formula, symmetry, method, remark, result
Li2AlO4B, P2_1/c, r²SCAN, -, formation energy -2.75 eV/atom
ZnTiZr4, P4/mmm, r²SCAN, -, volume 20.9 Å³/atom
Co2LiRb3F9, P-1, r2SCAN+U, -, volume 13.7 Å³/atom
SrCaZnAsP, Cmc21, HSE06, -, calculated least direct gap 1.66 eV; calculated band gap with spin-orbit coupling 1.42 eV
C4N4S4Cl2PF6, C2/c, r2SCAN+rVV10 shifted to the HSE06 gap, -, refractive index at long wavelengths 2.11; electronic permittivity 4.45; refractive index at 589 nm 2.59; birefringence at long wavelengths 1.071
glassy Fe64B23Mo13, -, r²SCAN, a learned potential made the glass, harmonic heat capacity (100 K) 0.216 J/(g K); harmonic heat capacity (150 K) 0.306 J/(g K); harmonic heat capacity (200 K) 0.361 J/(g K); harmonic heat capacity (250 K) 0.396 J/(g K); harmonic heat capacity (300 K) 0.419 J/(g K); harmonic heat capacity (400 K) 0.446 J/(g K)
Hf3IrCu2, P-3m1, r²SCAN, -, width of hyperbolic range 0.00 eV; mean interband ε2 from 800 to 2500 nm 49
lanthanum formate, R3m, r²SCAN, -, largest Pockels coefficient 3.94 pm/V; largest n3r 19.6 pm/V; largest n3r over the permittivity along the field 2.43 pm/V